KCr4S8 [P-6m2] by DFT-PBEsol => largest atomic moment 0.51 μB, magnetisation 0.04 T, lead of parallel spins over the best other order -4 meV per magnetic atom
HfSSe [Cm], sheet, thickness 1 layer by r2SCAN+D3(BJ) => cleavage energy 0.32 J/m2
Rb2PaTaSe6 [P-6m2] by DFT-r2SCAN => volume 31.5 Å³/atom
Mn2MoCl6 [Pnnm] by r2SCAN+U => theoretical least direct gap 2.29 eV
Ho2Cr2C3 [C2/m] by DFT-PBE => density 8.38 g/cm³, energy above competing phases -82 meV/atom, states at Fermi level 0.67 per eV per atom
ZrTi2HfN4 [P4mm] by DFT-PBE => density of states within about 0.2 eV of the Fermi level 0.401 states/eV per atom
Mn4RhBi4 [P63/mmc] by DFT-r2SCAN => density 9.52 g/cm³, energy above competing phases 120 meV/atom, cohesive energy 3.09 eV/atom, states at Fermi level 0.42 per eV per atom
YAlN2 [P3m1], (0001)-plane biaxial strain: -1% by DFT (LDA) => mean electron mass 0.27 m_e
Y5GeSi2 [Cmcm] by r2SCAN+rVV10, from the Fermi surface => mean plasma frequency 1.68 eV
ferroelectric LiTaO3 [R3c], (0001)-plane biaxial strain: -2.4% by DFT-PBE => static permittivity 36.6; vs lab value: unstrained LiTaO3 (R3c): static permittivity = 44 (single crystal, SAW substrate)
2H-Si, 4 GPa by rSCAN => hole mass (harmonic mean over directions) 0.258 m_e; vs lab value: Si (Fd-3m) at ambient pressure: hole mass = 0.49 m_e (300 K)
L12 Pd3Pt [Pm-3m] by DFT-r2SCAN => density 14.20 g/cm³, mean distance to the nearest neighbour 2.770 Å, lattice constant a 3.918 Å, mean distance from Pd to its 12 nearest neighbours 2.770 Å, mean distance from Pt to its 12 nearest neighbours 2.770 Å